First-principles data

Within r2SCAN, FeNi2BeB2 (iron nickel beryllium boride) (Fmm2, orthorhombic) is found to have a net magnetic moment per f.u. of 0.00 μ_B.
Within r2SCAN, LaNiGe3 (I4mm) is found to have a total magnetic moment of 0.00 μB per formula unit.
Within r2SCAN, VP4 (C2/c) is found to have a total magnetic moment of 0.00 μB per formula unit.
CaBi2Ta2O9 (Cmc21) was studied in r2SCAN, where its magnetic moment equals 0.00 μB per formula unit.
Cu2MnTe3 (copper manganese telluride) (P2_1/m, monoclinic) was studied in r2SCAN, where its net magnetic moment equals 3.51 μB per formula unit.
Within PBEsol, the Fe-Pt-Pd compound FePt4Pd (P4/mmm, tetragonal) is found to have a net magnetic moment of 3.54 μB/formula unit.
GaAl12 (R-3m) was studied in r2SCAN, where its net moment per formula unit equals 0.00 μB.
Na2GeICl3 (Imm2) was studied in r2SCAN+rVV10, where its magnetic moment equals 0.00 μB/formula unit.
Within r2SCAN, Ti8C4N (R-3m) is found to have a magnetic moment per formula unit of 0.00 μB.
Within r2SCAN, GaNb3O9 (gallium niobium oxide) (Pmc2_1, orthorhombic) is found to have a magnetic moment of 0.00 μB per formula unit.
Within r2SCAN, Sc35InSb18P18 (P3m1, trigonal) is found to have a magnetic moment of 0.00 μB per formula unit.
Sr2Mn2ZnPb3 (I4mm) was studied in PBEsol (remark: another spin order may be lower), where its net magnetic moment equals 6.57 μB/formula unit.
the Fe-Pd-Ni compound FePdNi (C2/m, monoclinic) was studied in AM05, where its total magnetic moment per formula unit equals 3.75 μB.
TlCrMo2O8 (P-3) was studied in r2SCAN, where its total magnetic moment equals 0.00 μB per formula unit.
tetragonal CsO2 (I4/mmm, tetragonal) was studied in r2SCAN0 (remark: in its own antiferromagnetic order), where its magnetic moment equals 0.00 μB/formula unit.
tetragonal Mn2PtGa was studied in r2SCAN, where its total spin moment equals 0.11 μB/formula unit.
ZrVGe (zirconium vanadium germanide) (P4/nmm, tetragonal) was studied in r2SCAN, where its net magnetic moment equals 0.00 μB per formula unit.
Within r2SCAN+D4, AuThN (gold thorium nitride) (R-3m, rhombohedral) is found to have a total spin moment of 0.00 μB/formula unit.
Within r2SCAN, SrHf2CoP4 (strontium hafnium cobalt phosphide) (P2/m, monoclinic) is found to have a net magnetic moment of 0.00 μB/formula unit.
TbCo12B6 (R-3m) was studied in r2SCAN (remark: 4f moments left out), where its magnetic moment equals 9.55 μB/formula unit.
Y6Zr6N11 (yttrium zirconium nitride) (C2/m, monoclinic) was studied in r2SCAN, where its net magnetic moment per f.u. equals 0.00 μ_B.
Within r2SCAN, Ca3Pa2PuN6 (calcium protactinium plutonium nitride) (C2/m, monoclinic) is found to have a magnetic moment of 0.00 μB/formula unit.
Within r2SCAN, Ac2Co3O9 (actinium cobalt oxide) (I23, cubic) is found to have a net magnetic moment of 3.00 μB/formula unit.
Within r2SCAN, the Eu-Au compound EuAu2 (Imma, orthorhombic) is found to have a total magnetic moment per formula unit of 7.04 μB.
AuInSe2 (gold indium selenide) (I-42d, tetragonal) was studied in r2SCAN, where its magnetic moment equals 0.00 μB per formula unit.
L12 Fe3Ni was studied in PBEsol (remark: doubtful), where its total spin moment equals 7.50 μB/formula unit.
Within AM05, K2EuGeSe5 (P2_1/c, monoclinic) (remark: in its own antiferromagnetic order) is found to have a magnetic moment of 0.00 μB per formula unit.
the Co-Pt compound Co7Pt3 (C2/m, monoclinic) was studied in r2SCAN, where its magnetic moment equals 15.03 μB/formula unit.
ThTi2O6 (thorium titanium oxide) (C2/c, monoclinic) was studied in PBE, where its net magnetic moment equals 0.00 μB/formula unit.
Within r2SCAN, CuCd2As2O8 (P-1, triclinic) (remark: other calculations of this phase find no net moment) is found to have a magnetic moment of 1.00 μB per formula unit.
Within r2SCAN, LaHo3N4 (Pm-3m) (remark: another spin order may be lower) is found to have a total magnetic moment per formula unit of 12.01 μB.
Cs2KYBr6 (cesium potassium yttrium bromide) (Fm-3m, cubic) was studied in r2SCAN0, where its magnetic moment equals 0.00 μB per formula unit.